Within DFT-r2SCAN, ScRh2B3 in Cmcm is found to have an energy above hull of 15 meV/atom, a cohesive energy of 6.28 eV/atom, a states at Fermi level of 0.27 per eV per atom, an unenhanced Sommerfeld coefficient of 3.78 mJ/(mol K²) and a density of 7.34 g/cm³.
Ba2Ru2Si2C in C2/m was studied in DFT-r2SCAN, where its energy above hull equals 58 meV/atom, its cohesive energy equals 5.30 eV/atom, its states at Fermi level equals 0.32 per eV per atom, its unenhanced Sommerfeld coefficient equals 5.32 mJ/(mol K²) and its density equals 5.76 g/cm³.
Within DFT-r2SCAN, SrAu2Ge in Cmcm is found to have an energy above hull of 78 meV/atom, a cohesive energy of 3.68 eV/atom, a states at Fermi level of 0.35 per eV per atom, an unenhanced Sommerfeld coefficient of 3.28 mJ/(mol K²), a density of 10.48 g/cm³ and a formation energy with spin-orbit coupling of -0.556 eV/atom.
Within r²SCAN+rVV10, Sr8Bi5Sb in I-4 is found to have an energy above hull of 23 meV/atom, a cohesive energy of 3.34 eV/atom, a states at Fermi level of 0.79 per eV per atom, an unenhanced Sommerfeld coefficient of 26.2 mJ/(mol K²), a density of 6.06 g/cm³ and a formation energy with spin-orbit coupling of -1.136 eV/atom.
Within DFT-r2SCAN, Zr3Fe8Zn in R3m is found to have an energy above hull of 47 meV/atom, a cohesive energy of 4.79 eV/atom, a states at Fermi level of 0.74 per eV per atom, an unenhanced Sommerfeld coefficient of 20.9 mJ/(mol K²) and a density of 7.60 g/cm³.
Sr2Ni2Rh in Immm was studied in DFT-r2SCAN, where its energy above hull equals 61 meV/atom, its cohesive energy equals 3.76 eV/atom, its states at Fermi level equals 0.48 per eV per atom, its unenhanced Sommerfeld coefficient equals 5.70 mJ/(mol K²) and its density equals 6.35 g/cm³.
Within r²SCAN+rVV10, SnV4Te8 in F-43m is found to have an energy above hull of 49 meV/atom, a cohesive energy of 3.80 eV/atom, a states at Fermi level of 0.38 per eV per atom, an unenhanced Sommerfeld coefficient of 11.8 mJ/(mol K²), a density of 6.20 g/cm³ and a formation energy with spin-orbit coupling of -0.465 eV/atom.
Within DFT-r2SCAN, MgNiPdAl in F-43m is found to have an energy above hull of 111 meV/atom, a cohesive energy of 4.10 eV/atom, a states at Fermi level of 0.45 per eV per atom, an unenhanced Sommerfeld coefficient of 4.28 mJ/(mol K²) and a density of 6.53 g/cm³.
Y2ScAgO in P4/mmm was studied in DFT-r2SCAN, where its energy above hull equals 76 meV/atom, its cohesive energy equals 4.96 eV/atom, its states at Fermi level equals 0.83 per eV per atom, its unenhanced Sommerfeld coefficient equals 9.75 mJ/(mol K²) and its density equals 5.79 g/cm³.
Within DFT-r2SCAN, TiV3Ga2 in C2/m is found to have an energy above hull of 88 meV/atom, a cohesive energy of 4.34 eV/atom, a states at Fermi level of 0.49 per eV per atom, an unenhanced Sommerfeld coefficient of 6.90 mJ/(mol K²) and a density of 6.48 g/cm³.
CaLa3Y3Se8 in R-3m was studied in r²SCAN+rVV10, where its energy above hull equals 19 meV/atom, its cohesive energy equals 5.53 eV/atom, its states at Fermi level equals 0.27 per eV per atom, its unenhanced Sommerfeld coefficient equals 9.4 mJ/(mol K²) and its density equals 5.51 g/cm³.
La2Pd6Ge in C2/m was studied in DFT-r2SCAN, where its energy above hull equals 40 meV/atom, its cohesive energy equals 4.85 eV/atom, its states at Fermi level equals 0.55 per eV per atom, its unenhanced Sommerfeld coefficient equals 11.70 mJ/(mol K²) and its density equals 9.59 g/cm³.
Cu5ZnAl4 in P4/mmm was studied in DFT-r2SCAN, where its energy above hull equals 42 meV/atom, its cohesive energy equals 3.71 eV/atom, its states at Fermi level equals 0.23 per eV per atom, its unenhanced Sommerfeld coefficient equals 5.5 mJ/(mol K²) and its density equals 6.38 g/cm³.
MgAu6Al5 in Cmmm was studied in DFT-r2SCAN, where its energy above hull equals 125 meV/atom, its cohesive energy equals 3.68 eV/atom, its states at Fermi level equals 0.25 per eV per atom, its unenhanced Sommerfeld coefficient equals 7.2 mJ/(mol K²), its density equals 11.4 g/cm³ and its formation energy with spin-orbit coupling equals -0.348 eV/atom.
Within DFT-r2SCAN, VCrMn2 in Fm-3m is found to have an energy above hull of 0.0 meV/atom, a cohesive energy of 3.80 eV/atom, a states at Fermi level of 0.29 per eV per atom, an unenhanced Sommerfeld coefficient of 2.76 mJ/(mol K²) and a density of 6.38 g/cm³.
MgInSn3 in Ama2 was studied in DFT-r2SCAN, where its energy above hull equals 117 meV/atom, its cohesive energy equals 2.74 eV/atom, its states at Fermi level equals 0.36 per eV per atom, its unenhanced Sommerfeld coefficient equals 4.20 mJ/(mol K²), its density equals 5.69 g/cm³ and its formation energy with spin-orbit coupling equals 0.038 eV/atom.
Within DFT-r2SCAN, NiCu3Ga in Cmcm is found to have an energy above hull of 107 meV/atom, a cohesive energy of 3.89 eV/atom, a states at Fermi level of 0.36 per eV per atom, an unenhanced Sommerfeld coefficient of 4.30 mJ/(mol K²) and a density of 8.88 g/cm³.
Within r²SCAN+rVV10, OsO2Br2 in I4/mmm is found to have an energy above hull of 15 meV/atom, a cohesive energy of 4.12 eV/atom, a states at Fermi level of 0.67 per eV per atom, an unenhanced Sommerfeld coefficient of 7.90 mJ/(mol K²), a density of 6.17 g/cm³ and a formation energy with spin-orbit coupling of -0.680 eV/atom.
Sr4Mg3Ga in P4/mmm was studied in DFT-r2SCAN, where its energy above hull equals 56 meV/atom, its cohesive energy equals 2.03 eV/atom, its states at Fermi level equals 0.75 per eV per atom, its unenhanced Sommerfeld coefficient equals 14.16 mJ/(mol K²) and its density equals 2.95 g/cm³.
Within r²SCAN+rVV10, PuTe3 in Cmcm is found to have an energy above hull of 0.0 meV/atom, a cohesive energy of 3.77 eV/atom, a states at Fermi level of 0.40 per eV per atom, an unenhanced Sommerfeld coefficient of 3.76 mJ/(mol K²), a density of 8.54 g/cm³ and a formation energy with spin-orbit coupling of -0.922 eV/atom.
BaAu2In in Pnma was studied in DFT-r2SCAN, where its energy above hull equals 42 meV/atom, its cohesive energy equals 3.50 eV/atom, its states at Fermi level equals 0.30 per eV per atom, its unenhanced Sommerfeld coefficient equals 2.80 mJ/(mol K²), its density equals 9.98 g/cm³ and its formation energy with spin-orbit coupling equals -0.673 eV/atom.
ZrTi3As2 in I4mm was studied in DFT-r2SCAN, where its energy above hull equals 20 meV/atom, its cohesive energy equals 5.25 eV/atom, its states at Fermi level equals 0.51 per eV per atom, its unenhanced Sommerfeld coefficient equals 7.26 mJ/(mol K²) and its density equals 6.31 g/cm³.
NiPdTaTe3 in P21/m was studied in r²SCAN+rVV10, where its energy above hull equals 0.0 meV/atom, its cohesive energy equals 4.62 eV/atom, its states at Fermi level equals 0.37 per eV per atom, its unenhanced Sommerfeld coefficient equals 5.22 mJ/(mol K²), its density equals 8.47 g/cm³ and its formation energy with spin-orbit coupling equals -0.412 eV/atom.
Ba2Cu2AmNbO8 in P4/mmm was studied in DFT-r2SCAN, where its energy above hull equals 11 meV/atom, its cohesive energy equals 5.62 eV/atom, its states at Fermi level equals 0.14 per eV per atom, its unenhanced Sommerfeld coefficient equals 4.5 mJ/(mol K²), its density equals 7.69 g/cm³ and its formation energy with spin-orbit coupling equals -2.536 eV/atom.